DFT (HSE06) predicts that orthorhombic V₂MnO₅ (Cmcm) (start: HSE06) has a HSE06 generalized Kohn–Sham gap underlying the G₀W₀ calculation of 3.56 eV.